Computed values

DFT-r2SCAN predicts that Ge2HfO7Sr in #5 has an average Bader volume of Sr of 16.8 Å3, an average Bader volume of Hf of 10.2 Å3, an average Bader volume of Ge of 7.9 Å3 and an average Bader volume of O of 15.6 Å3.

r2SCAN+U gives NaMnBO3 in C2/c an average Bader volume of Na of 8.3 Å3, an average Bader volume of Mn of 9.9 Å3, an average Bader volume of B of 1.6 Å3 and an average Bader volume of O of 15.0 Å3.